Simulation summary

ordered Ba$_{0.25}$Sr$_{0.75}$SnO$_3$ [#6] by DFT-r2SCAN => bulk modulus divided by modulus of rigidity 1.98, longitudinal wave velocity 6.39 km/s, S-wave velocity V$_S$ 3.51 km/s, Debye-averaged speed of sound 3.91 km/s, characteristic Debye temperature Θ 489 K, minimum lattice contribution to the thermal conductivity 1.3 W/(m K)
Sc$_3$RhGa$_5$ [#189] by DFT-r2SCAN (remark: metallic, and in good metals electrons carry most of the heat) => bulk modulus divided by modulus of rigidity 1.56, longitudinal wave velocity 5.65 km/s, S-wave velocity V$_S$ 3.32 km/s, Debye-averaged speed of sound 3.68 km/s, characteristic Debye temperature Θ 424 K, minimum lattice contribution to the thermal conductivity 1.0 W/(m K)
ordered BaGa$_{1.5}$Al$_{2.5}$ [#115] by DFT-r2SCAN (remark: metallic, and in good metals electrons carry most of the heat) => bulk modulus divided by modulus of rigidity 1.43, longitudinal wave velocity 4.87 km/s, S-wave velocity V$_S$ 2.93 km/s, Debye-averaged speed of sound 3.24 km/s, characteristic Debye temperature Θ 339 K, minimum lattice contribution to the thermal conductivity 0.74 W/(m K)
Zr$_{10}$In$_3$Bi$_3$ [#189] by DFT-r2SCAN (remark: metallic, and in good metals electrons carry most of the heat) => bulk modulus divided by modulus of rigidity 2.29, longitudinal wave velocity 4.44 km/s, S-wave velocity V$_S$ 2.33 km/s, Debye-averaged speed of sound 2.61 km/s, characteristic Debye temperature Θ 272 K, minimum lattice contribution to the thermal conductivity 0.62 W/(m K)
NiPdZnIn [#216] by DFT-r2SCAN (remark: metallic, and in good metals electrons carry most of the heat) => bulk modulus divided by modulus of rigidity 6.59, longitudinal wave velocity 4.25 km/s, S-wave velocity V$_S$ 1.51 km/s, Debye-averaged speed of sound 1.72 km/s, characteristic Debye temperature Θ 209 K, minimum lattice contribution to the thermal conductivity 0.67 W/(m K)
Y$_2$O$_2$(CO$_3$) (yttrium dioxycarbonate) [#63] by DFT-r2SCAN => bulk modulus divided by modulus of rigidity 2.43, longitudinal wave velocity 6.82 km/s, S-wave velocity V$_S$ 3.52 km/s, Debye-averaged speed of sound 3.94 km/s, characteristic Debye temperature Θ 510 K, minimum lattice contribution to the thermal conductivity 1.5 W/(m K)
BiVO$_4$ (bismuth orthovanadate) [#5] by DFT-r2SCAN => bulk modulus divided by modulus of rigidity 1.11, longitudinal wave velocity 2.95 km/s, S-wave velocity V$_S$ 1.88 km/s, Debye-averaged speed of sound 2.07 km/s, characteristic Debye temperature Θ 248 K, minimum lattice contribution to the thermal conductivity 0.60 W/(m K)
VCo [#221] by DFT-r2SCAN (remark: metallic, and in good metals electrons carry most of the heat) => bulk modulus divided by modulus of rigidity 2.01, longitudinal wave velocity 6.80 km/s, S-wave velocity V$_S$ 3.72 km/s, Debye-averaged speed of sound 4.15 km/s, characteristic Debye temperature Θ 539 K, minimum lattice contribution to the thermal conductivity 1.5 W/(m K)
ordered Ba$_{2.5}$Sr$_{0.5}$Bi$_2$ [#12] by r2SCAN+rVV10 => bulk modulus divided by modulus of rigidity 2.27, longitudinal wave velocity 2.61 km/s, S-wave velocity V$_S$ 1.38 km/s, Debye-averaged speed of sound 1.54 km/s, characteristic Debye temperature Θ 129 K, minimum lattice contribution to the thermal conductivity 0.24 W/(m K)
ScZrGa$_2$ [#38] by DFT-r2SCAN (remark: metallic, and in good metals electrons carry most of the heat) => bulk modulus divided by modulus of rigidity 1.61, longitudinal wave velocity 5.65 km/s, S-wave velocity V$_S$ 3.29 km/s, Debye-averaged speed of sound 3.65 km/s, characteristic Debye temperature Θ 403 K, minimum lattice contribution to the thermal conductivity 0.94 W/(m K)
Mn$_6$Zn$_2$CN [#123] by DFT-r2SCAN (remark: metallic, and in good metals electrons carry most of the heat) => bulk modulus divided by modulus of rigidity 1.49, longitudinal wave velocity 5.89 km/s, S-wave velocity V$_S$ 3.51 km/s, Debye-averaged speed of sound 3.88 km/s, characteristic Debye temperature Θ 498 K, minimum lattice contribution to the thermal conductivity 1.3 W/(m K)
Y4CoRh [C2/c] by DFT-r2SCAN (remark: metallic, and in good metals electrons carry most of the heat) => bulk modulus divided by modulus of rigidity 3.41, longitudinal wave velocity 3.72 km/s, S-wave velocity V$_S$ 1.71 km/s, Debye-averaged speed of sound 1.92 km/s, characteristic Debye temperature Θ 196 K, minimum lattice contribution to the thermal conductivity 0.47 W/(m K)
Y8RhPd2 [C2/m] by DFT-r2SCAN (remark: metallic, and in good metals electrons carry most of the heat) => bulk modulus divided by modulus of rigidity 2.84, longitudinal wave velocity 3.84 km/s, S-wave velocity V$_S$ 1.88 km/s, Debye-averaged speed of sound 2.11 km/s, characteristic Debye temperature Θ 212 K, minimum lattice contribution to the thermal conductivity 0.48 W/(m K)
ZnCrN$_2$ [#122] by DFT-r2SCAN => bulk modulus divided by modulus of rigidity 2.46, longitudinal wave velocity 7.26 km/s, S-wave velocity V$_S$ 3.73 km/s, Debye-averaged speed of sound 4.18 km/s, characteristic Debye temperature Θ 556 K, minimum lattice contribution to the thermal conductivity 1.6 W/(m K)
Co2VSe4 [C2/m] by DFT-r2SCAN (remark: metallic, and in good metals electrons carry most of the heat) => bulk modulus divided by modulus of rigidity 1.79, longitudinal wave velocity 4.88 km/s, S-wave velocity V$_S$ 2.76 km/s, Debye-averaged speed of sound 3.07 km/s, characteristic Debye temperature Θ 352 K, minimum lattice contribution to the thermal conductivity 0.86 W/(m K)
Ba$_2$ThMg$_2$Bi$_4$ [#12] by r2SCAN+rVV10 => bulk modulus divided by modulus of rigidity 1.71, longitudinal wave velocity 3.10 km/s, S-wave velocity V$_S$ 1.77 km/s, Debye-averaged speed of sound 1.97 km/s, characteristic Debye temperature Θ 179 K, minimum lattice contribution to the thermal conductivity 0.35 W/(m K)
CaPd$_5$Sn [#123] by DFT-r2SCAN (remark: metallic, and in good metals electrons carry most of the heat) => bulk modulus divided by modulus of rigidity 3.29, longitudinal wave velocity 4.25 km/s, S-wave velocity V$_S$ 1.98 km/s, Debye-averaged speed of sound 2.23 km/s, characteristic Debye temperature Θ 253 K, minimum lattice contribution to the thermal conductivity 0.67 W/(m K)
VCoIr$_2$ [#123] by DFT-r2SCAN (remark: metallic, and in good metals electrons carry most of the heat) => bulk modulus divided by modulus of rigidity 1.59, longitudinal wave velocity 5.68 km/s, S-wave velocity V$_S$ 3.32 km/s, Debye-averaged speed of sound 3.68 km/s, characteristic Debye temperature Θ 467 K, minimum lattice contribution to the thermal conductivity 1.2 W/(m K)
ErCoSi [#62] by DFT-r2SCAN (remark: metallic, and in good metals electrons carry most of the heat) => bulk modulus divided by modulus of rigidity 1.60, longitudinal wave velocity 4.78 km/s, S-wave velocity V$_S$ 2.79 km/s, Debye-averaged speed of sound 3.09 km/s, characteristic Debye temperature Θ 364 K, minimum lattice contribution to the thermal conductivity 0.90 W/(m K)
Rb4ZnSb2 [R-3m] by r2SCAN+rVV10 => bulk modulus divided by modulus of rigidity 2.55, longitudinal wave velocity 2.45 km/s, S-wave velocity V$_S$ 1.24 km/s, Debye-averaged speed of sound 1.39 km/s, characteristic Debye temperature Θ 115 K, minimum lattice contribution to the thermal conductivity 0.21 W/(m K)
Sr2RhTiO6 [Fm-3m] by DFT-r2SCAN (remark: metallic, and in good metals electrons carry most of the heat) => bulk modulus divided by modulus of rigidity 1.83, longitudinal wave velocity 7.46 km/s, S-wave velocity V$_S$ 4.19 km/s, Debye-averaged speed of sound 4.66 km/s, characteristic Debye temperature Θ 607 K, minimum lattice contribution to the thermal conductivity 1.7 W/(m K)
ZrFe4Ir [F-43m] by DFT-r2SCAN (remark: metallic, and in good metals electrons carry most of the heat) => bulk modulus divided by modulus of rigidity 2.10, longitudinal wave velocity 5.40 km/s, S-wave velocity V$_S$ 2.91 km/s, Debye-averaged speed of sound 3.25 km/s, characteristic Debye temperature Θ 405 K, minimum lattice contribution to the thermal conductivity 1.1 W/(m K)
CuSbF$_6$ (cuprous hexafluoroantimonate) [#225] by DFT-r2SCAN => bulk modulus divided by modulus of rigidity 3.74, longitudinal wave velocity 4.69 km/s, S-wave velocity V$_S$ 2.08 km/s, Debye-averaged speed of sound 2.35 km/s, characteristic Debye temperature Θ 275 K, minimum lattice contribution to the thermal conductivity 0.76 W/(m K)
Ti$_2$Ir$_3$In [#123] by DFT-r2SCAN (remark: metallic, and in good metals electrons carry most of the heat) => bulk modulus divided by modulus of rigidity 2.36, longitudinal wave velocity 4.87 km/s, S-wave velocity V$_S$ 2.53 km/s, Debye-averaged speed of sound 2.84 km/s, characteristic Debye temperature Θ 338 K, minimum lattice contribution to the thermal conductivity 0.89 W/(m K)